| Compound | Theory | Ca quadrupolar coupling constant CQ (absolute value) [MHz] | Highest pure quadrupole resonance frequency of calcium [MHz] |
|---|---|---|---|
| Dion–Jacobson layered perovskite Nb3Ca2RbO10 | r2SCAN meta-GGA | 0.996 | 0.213 |